Computed values

Crystal & Space group & Functional & Result \\
\hline
BiGa3B4O12 & R32, no. 155 & r2SCAN & vib. free energy (50 K) 99 meV atom⁻¹; vib. free energy (100 K) 98 meV atom⁻¹; vib. free energy (200 K) 91 meV atom⁻¹; vib. free energy (298 K) 78 meV atom⁻¹; vib. free energy (600 K) 10 meV atom⁻¹; vib. free energy (1000 K) -131 meV atom⁻¹ \\
Rh3RuLa2Si4 & P-4m2, no. 115 & r2SCAN & absorption cross section per unit volume of a small sphere in water from 400 to 700 nm 18 μm²/μm³; absorption cross section per unit volume of a small sphere in water from 700 to 1350 nm 7.0 μm²/μm³ \\